Calculated properties

We ran DFT-r2SCAN on Ce2PuTaN5 [Cmc21] and found that its μ_Pu is 3.75 Bohr magnetons.
We ran DFT-r2SCAN on RhAuSn₄ [P4/mmm] and found that its interband contribution to ε2 at 3 eV is 16 and its interband contribution to ε2 at 5 eV is 6.7.
When ScAg₃Au₁₂ [P4/mmm] is calculated with DFT-r2SCAN, the unscreened plasma frequency is 5.79 eV, the √⟨v_F²⟩ is 8.08 ×10⁵ m/s, the ρ·λ is 12.5 ×10⁻¹⁶ Ω m², the lowest Drude plasma frequency is 5.02 eV, the largest intraband plasma frequency is 6.14 eV and the resistivity × MFP along the best axis is 11.5 ×10⁻¹⁶ Ω m².
We ran r²SCAN+rVV10 on Na₄Ac₃NpS₈ [R3̄m] and found that its electron density-of-states effective mass is 0.34 m_0, its electron effective density of states (Nc) at 300 K is 4.9e+18 cm^-3, its energy difference from the first conduction band to the next with the same spin is 0.14 eV, its energy distance to the bottom of the conduction band of opposite spin is 0.17 eV, its hole effective mass mh* is 4.3 m_0 and its hole density-of-states effective mass is 7.1 m_0.
When BaMn₂Ti₂O₇ [Imm2] is calculated with r²SCAN+U, the calculated band gap of the nonpolar reference structure is 0.49 eV.
When Sc₂Te₃ [Fddd] is calculated with r²SCAN+rVV10 shifted to the HSE06 gap, the calculated absorption onset relative to the band gap is 0.90 eV, the direct optical absorption onset E_onset at 10 μm⁻¹ is 1.86 eV, the 589 nm absorption coefficient due to k-conserving transitions is 24 per μm and the ideal solar conversion efficiency of a 0.5 micron thick PV cell without phonon-assisted absorption is 8.5 %.
We ran DFT-r2SCAN on AgRu2(P2O7)2 [P-1] (at 600 K) and found that its κL,a is 1.5 W m⁻¹ K⁻¹, its b-axis lattice thermal conductivity is 1.3 W m⁻¹ K⁻¹ and its κL,c is 1.1 W m⁻¹ K⁻¹.
When a-Si₀.₅₄₃C₀.₂₉₈N₀.₁₆:H (6 at.% H, ρ = 2.191 g/cm³) is calculated with r²SCAN+rVV10 (remark: a learned potential made the glass), the hydrostatic pressure is -7.0 GPa.
When TaZr2Mo5 [I4/mmm] is calculated with DFT-r2SCAN, the crystallographic density Dx is 10.14 g/cc, the avg. NN distance rNN is 2.789 Å, the unit-cell edge length a is 4.573 Å, the length of lattice vector c is 13.20 Å and the average nearest-neighbor distance at the 8-coordinate Zr site is 2.881 Å.
We ran r²SCAN+rVV10 on hexagonal CuAlO₂(101̄0)/tetragonal SrHCl(001) and found that its work of separation is 0.285 J/m², its shortest film–substrate distance is 2.96 Å and its interface dipole potential step ΔV is 0.0116 eV.
When Li₂SrI₄ [C2/m] (lattice fixed to that of Li₂CaI₄) is calculated with DFT-HSE06, the avg. NN distance rNN is 2.788 Å and the average nearest-neighbor distance at the 6-coordinate Sr site is 3.252 Å.
We ran DFT-r2SCAN on BaPtAgSn₂ [P4/nmm] and found that its bare conduction-electron plasma energy Ep is 4.57 eV, its minimum unscreened plasma energy over polarizations is 3.85 eV, its first (lowest) plasmon energy is 11.09 eV, its plasmonic quality factor −ε1/ε2 at 633 nm is 0.50, its solar absorptivity of the opaque material is 40 % and its luminous transmittance of a 10 nm thick film is 38 %.
When Ni incorporated on the Bi sublattice in Bi₂O₂(SO₄) [C2/c] is calculated with r²SCAN with HSE06 band edges (remark: further charges may be stable), the unpaired electron count at charge +1 is 2, the unpaired electron count at charge 0 is 1, the unpaired electron count at charge -1 is 2, the unpaired electron count at charge -2 is 1 and the unpaired electron count at charge -3 is 0.00.
When MgF₂(001) [Pbcn] (terminated by F over Mg, from the bulk band edges) is calculated with DFT-HSE06, the E_vac − E_CBM is 1.3 eV.
When Cs₂SrCl₄ [Pbam] is calculated with r²SCAN+rVV10, the formation energy is -2.6 eV atom⁻¹.
When PbCu₃TeO₇ [Pnma] is calculated with DFT-r2SCAN, the mh* along b is 2.4 m_0, the effective hole mass parallel to a is 23 m_0 and the effective hole mass along the crystallographic c axis is 28 m_0.